Within PET-OMAD-S (machine-learned potential), ZnCd5S5Se (P2) is found to have a unit cell volume of 290.9 Å³ and a number of atoms in the cell of 12.

Lu2Mn3Co4 (R-3m) was studied in DFT (PBE), where its volume of the unit cell (hexagonal axes, 54 atoms) equals 753.8 Å³.

FeMnBaOSe2 (P21/m) was studied in r2SCAN meta-GGA, where its volume of the unit cell (Z = 2) equals 279.5 Å³.

Within r²SCAN+D3(BJ), AuSr2As (Fm-3m) is found to have a unit-cell volume (Z = 4) of 432.2 Å³.